Computed values

At the r²SCAN, at 300 K with vibrations level, wurtzite indium nitride shows a unit cell volume of 62.84 Å³ and a number of atoms in the cell of 4.

At the r2SCAN level, monoclinic Cu₂ZnSnSSe₃ (Cm) shows a cell volume V of 355.9 Å³ and a number of atoms in the cell of 16.

At the r²SCAN+rVV10 level, Hg3O2(SO4) (P-1) shows a cell volume (20 atoms) of 282.4 Å³ and a volume per atom of 14.12 Å³.

According to HISS, orthorhombic PtTiCuAl₃ (Pmm2) has a unit cell volume of 101.0 Å³ and a number of atoms in the cell of 6.

According to LDA, monoclinic ZrTiTe₄ (P2/m) has a cell volume of 161.8 Å³, a number of formula units Z of 1 and a volume per atom of 26.97 Å³.

At the r2SCAN level, Th3IrGa5 (P-62m) shows a unit-cell volume (9 atoms) of 193.9 Å³.

According to MACE-MPA-0 (machine-learned potential), orthorhombic RbLiZnTeS (C222₁) has a unit cell volume (Z = 4) of 549.7 Å³.

At the PET-OMAD-S (machine-learned potential) level, Zr3In (Pm-3n) shows a cell volume of 173.0 Å³ and a number of formula units Z of 2.

At the PBEsol level, cubic LiBeIrCu (F4̄3m) shows a unit cell volume (Z = 4) of 170.6 Å³.

According to r2SCAN, cubic sodium magnesium fluoride (NaMgF₃) (P2₁3) has a cell volume V (20 atoms) of 236.6 Å³.

At the r2SCAN level, hexagonal Ni₃AuIn₂ (P6/mmm) shows a volume of the unit cell of 99.91 Å³ and a number of formula units Z of 1.

At the MACE-MPA-0 (machine-learned potential) level, monoclinic SnTeO₅ (C2/c) shows a unit-cell volume (28 atoms) of 463.5 Å³.